| formula | symmetry | method | result |
|---|---|---|---|
| monoclinic ordered CdS0.4Se0.6 | C2/m | r2SCAN | volume of the conventional unit cell 439.7 Å³; number of atoms in the cell 20; volume per atom 21.99 Å³ |
| orthorhombic CuHg7 | Fmmm | PET-OMat-S (machine-learned potential) | conventional cell volume 791.4 Å³; number of formula units Z 4; volume per atom 24.73 Å³ |